When nickel(II) metaphosphate in P-31m is calculated with DFT (PBEsol) (remark: not the ground state), the conventional cell volume (Z = 1) is 75.88 Å³ and the volume per atom is 8.431 Å³. When β-tantalum metal in P42/mnm is calculated with DFT (PBEsol), the unit cell volume is 540.6 Å³, the number of atoms in the cell is 30 and the volume per atom is 18.02 Å³. When W2STe2Se in Cm is calculated with r2SCAN+rVV10, the volume of the conventional unit cell is 539.1 Å³ and the number of atoms in the cell is 24. When CdSiS3 in R-3 is calculated with PBEsol+D3(BJ), the cell volume (hexagonal axes) is 542.3 Å³ and the number of atoms in the cell is 30. We ran EAM (force field) on NiPd2Co in P4/mmm and found that its unit-cell volume is 52.61 Å³, its number of atoms in the cell is 4 and its volume per atom is 13.15 Å³. When Nb2W2Te5Se3 in Pm is calculated with optB88-vdW, the volume of the conventional unit cell is 309.7 Å³ and the number of formula units Z is 1. We ran r2SCAN+U on TiMn3O6 in R3 and found that its cell volume V (hexagonal axes, 30 atoms) is 317.4 Å³. When Nb2SO3 in Pm is calculated with rVV10, the conventional cell volume (6 atoms) is 91.12 Å³.